First-principles data

Crystal & Symmetry & Method & Mean plasma energy ħω_p [eV] \\
\hline
In3BrCl3 & R3c & r2SCAN+rVV10, from the Fermi surface & 1.43 \\
Pd₄Al & No. 87 & r2SCAN, from the Fermi surface & 4.62 \\
PbTaS2 & P63/mmc & r2SCAN, from the Fermi surface & 4.47 \\
Ba2HgTaO6 & Fm-3m & r2SCAN, from the Fermi surface & 3.33 \\